{"formula": "Ru1 Sc1 Ta1", "sg": "Cmcm, No. 63", "case": "99Ru Mössbauer spectrum", "xc": "DFT-r2SCAN", "δ_IS (Ru, rel. to Ru metal) [mm/s]": -0.03, "signed quadrupole coupling constant (QCC) of Ru [mm/s]": 0.07, "electric field gradient (EFG) V_zz at ruthenium nuclei [×10²¹ V/m²]": 0.95, "quadrupole asymmetry parameter for ruthenium": 0.95}
{"formula": "La4 Pt2 Ru1", "sg": "Pbam, No. 55", "case": "99Ru Mössbauer spectrum", "xc": "DFT-r2SCAN", "δ_IS (Ru, rel. to Ru metal) [mm/s]": 0.39, "signed quadrupole coupling constant (QCC) of Ru [mm/s]": -0.40, "electric field gradient (EFG) V_zz at ruthenium nuclei [×10²¹ V/m²]": -5.11, "quadrupole asymmetry parameter for ruthenium": 0.71}